formula	symmetry	functional	ΔE_hull [meV atom⁻¹]	E_coh per atom [eV atom⁻¹]	total DOS at the Fermi energy [per eV per atom]	band-structure Sommerfeld coefficient γ_band [mJ/(mol K²)]	D_calc [g/cm^3]
VMo	Cmmm	DFT-r2SCAN	27	5.25	0.82	3.88	8.47